Simulation summary

r2SCAN run on Hf3CO2 [Immm], -1% biaxial strain in the (001) plane finished: volume = 12 Å³/atom
r2SCAN run on BaNb4O12Sr [P4/mmm, No. 123] finished: energy above hull = 86 meV/atom, cohesive energy = 6.58 eV/atom, density = 5.21 g/cm³
HSE06 run on Ba2PuO5(OH) [P1] finished: calculated band gap = 3.2 eV
r²SCAN+U+rVV10 run on Cl8CoFe2K [P1, No. 1] finished: formation energy = -1.2 eV/atom
r²SCAN+U and HSE06 run on Au2F8Mn [P21/c, No. 14] finished: highest polar longitudinal frequency = 638 cm-1
r2SCAN run on Ca5O15Ta4 [P-3c1, No. 165] finished: hole mass (in the ab plane) = 4.7 m_e, hole mass (along c) = 5.5 m_e
r²SCAN+rVV10 run on C2H6N8O3 [P-1] finished: electrons per atom (filled shells, N 2p) = 3.3, band centre from the valence band top (filled shells, N 2p) = -5.40 eV
r2SCAN run on AgOPt3 [P21/c, No. 14] finished: volume = 15 Å³/atom
r²SCAN with spin–orbit coupling run on orthorhombic SbZn (remark: The undoped crystal's own electrons and holes change the coefficient by 10 μV/K or more up to 10¹⁹ per cm³ at 600 K and up to 10¹⁹ at 900 K, and the second set's often at heavier doping and lower temperature too. Those values, of which some even have their sign reversed, hang on the gap, and on giving electrons and holes the same relaxation time. r2SCAN usually makes a gap too narrow. HSE06 gives these bands a gap of 0.57 eV) finished: undoped Seebeck coefficient (300 K) = -142 μV/K, undoped Seebeck coefficient (600 K) = -96 μV/K, undoped Seebeck coefficient (900 K) = -77 μV/K
r²SCAN+rVV10 run on amorphous Si49Al17B17Mg17 oxide (remark: a learned potential made the glass) finished: mean Born charge (Al) = 2.75 e, mean Born charge (B) = 2.14 e, mean Born charge (Mg) = 2.03 e, mean Born charge (O) = -1.64 e, mean Born charge (Si) = 3.15 e
r²SCAN+rVV10 with HSE06 band edges run on rhombohedral MoS2(0001) on top of tetragonal InGaAs2(112) [zincblende (110)] finished: valence offset (film less substrate) = -0.569 eV, conduction offset (film less substrate) = 0.283 eV
the study of doping limits (r²SCAN+rVV10, against HSE06's band edges) run on KNbSe2 [Cm, No. 8] finished: n-type doping limit below the conduction-band bottom = 0.54 eV
r²SCAN+rVV10 run on C12H12Ag2N8Zn [P-421c, No. 114] finished: field gradient Vzz (Ag) = -26.6 ×10²¹ V/m², field gradient's asymmetry (Ag) = 0.16, field gradient Vzz (Zn) = 1.01 ×10²¹ V/m², field gradient's asymmetry (Zn) = 0.00, quadrupole coupling size (Zn) = 2.97 MHz, highest NQR line (Zn) = 0.890 MHz
r²SCAN+rVV10 run on Y2Sc2ZrP3 [P4/nmm] finished: density = 4.22 g/cm³, energy above competing phases = 110 meV/atom, cohesive energy = 5.51 eV/atom, states at Fermi level = 0.31 per eV per atom
r2SCAN run on SrCu3Zn2 [Cmcm] finished: interband ε2 (3 eV) = 5.6, interband ε2 (5 eV) = 4.0
r²SCAN+rVV10 run on SiTe3 [Pna21, No. 33] finished: formation energy = -0.1 eV/atom
r2SCAN run on PbTeO3 [P41] finished: mean phonon frequency (Pb) = 76 cm-1, mean phonon frequency (Te) = 180 cm-1, mean phonon frequency (O) = 372 cm-1
r²SCAN+rVV10 run on TlAuBr6 [P-1] finished: formation energy = -0.3 eV/atom
r²SCAN+rVV10 run on VC10N2H8F3 [I222, No. 23] finished: elastic constant (C44) = 8.0 GPa, elastic constant (C55) = 3.3 GPa, elastic constant (C66) = 9.9 GPa
HSE06 run on ferroelectric orthorhombic HfO2, oxygen–hafnium divacancy (remark: v_Hf–v_O(-4) may not be converged) finished: metastable transition level above valence band (-4/-5) = 5.82 eV, metastable transition level below conduction band (-4/-5) = 0.27 eV
r²SCAN+rVV10 run on C16H12BrMnN2O3S [P-1, No. 2] finished: distance to the next valence band = 0.05 eV
r²SCAN+rVV10 run on K3LaNp2Te6 [C2/m, No. 12] finished: site moments (Np) = 3.86 μB
r²SCAN+rVV10 run on BiB3O6 [C2] finished: shear modulus = 38 GPa, Young's modulus = 92 GPa
r2SCAN run on IrO4Ru [Cmmm, No. 65] finished: unscreened plasma energy of free electrons = 2.48 eV, least unscreened plasma energy over polarisations = 1.99 eV, lowest plasmon = 8.67 eV, plasmonic quality −ε1/ε2 at 633 nm = 0.29, sunlight absorbed by an opaque piece = 56 %, daylight through a 10 nm film = 71 %